Computed values

Within r²SCAN, Ca2RhIr4B4 (Fmmm) is found to have an unscreened free-electron (Drude) plasma energy of 3.43 eV, a minimum unscreened ħω_p over polarizations of 3.20 eV, a lowest bulk plasmon energy of 18.61 eV, a total solar absorptance of an opaque surface of 51 %, a light transmittance τv of a 10 nm layer of 26 % and a width of the hyperbolic region of 0.00 eV.